Simulation summary

## B3FO4 (space group No. 43)
r²SCAN results
unit cell volume (Z = 8): 876.8 Å³

## intermetallic YMnGa (space group No. 129)
GGA-PBE results
unit cell volume (6 atoms): 121.6 Å³
volume per atom: 20.27 Å³

## lithium iridium bismuth oxide LiIrBi2O6 (space group No. 146)
vdW-DF-C09 results
unit cell volume (hexagonal axes): 366.2 Å³
number of formula units Z: 3

## yttrium boride YB6 (space group No. 221)
revPBE+D3 results
volume of the unit cell: 66.92 Å³
number of atoms in the cell: 7

## magnesium tin selenide MgSnSe2 (space group No. 123)
r²SCAN results
unit cell volume: 97.13 Å³
number of atoms in the cell: 4

## HfNBr (space group Pmmn)
r²SCAN+D3(BJ) results
cell volume V: 126.6 Å³
number of atoms in the cell: 6

## Ni2SbTe2 (space group No. 194)
GGA-PBE results
volume of the conventional unit cell (10 atoms): 216.8 Å³

## Al2ClFO2 (space group No. 4)
r²SCAN+rVV10 results
cell volume: 210.8 Å³
number of atoms in the cell: 12
volume per atom: 17.57 Å³

## Br3ClMn2 (space group No. 4)
r²SCAN+U+rVV10 results
volume of the unit cell: 304.7 Å³
number of atoms in the cell: 12
volume per atom: 25.39 Å³

## intermetallic HfZr2Ru3 (space group No. 123)
r²SCAN results
unit-cell volume: 102.9 Å³
number of formula units Z: 1

## strontium silver antimonide Sr2AgSb (space group No. 166)
MACE-MPA-0 (machine-learned potential) results
volume of the unit cell (hexagonal axes): 383.4 Å³
number of formula units Z: 3

## L12 Al3Ti
WC results
conventional cell volume (4 atoms): 61.84 Å³
volume per atom: 15.46 Å³

## ZrSi3C2Ge2 (space group Cmm2)
PET-OMAD-S (machine-learned potential) results
unit cell volume (16 atoms): 256.9 Å³

## cubic Laves phase Co2Ti
EAM (force field) results
unit-cell volume (24 atoms): 314.6 Å³

## hafnium platinum germanide HfPtGe (space group No. 186)
r²SCAN results
conventional cell volume: 106.2 Å³
number of formula units Z: 2

## C40 Si2Ta
MACE-MPA-0 (machine-learned potential) results
unit-cell volume: 130.1 Å³
number of formula units Z: 3